| compound | symmetry | theory | mean Bader basin volume (Hf) [Å³] | mean Bader basin volume (Ta) [Å³] | mean Bader basin volume (Sn) [Å³] |
|---|---|---|---|---|---|
| tetragonal Hf2 Sn1 Ta1 | P4/mmm, No. 123 | DFT-r2SCAN | 16.9 | 22.7 | 26.1 |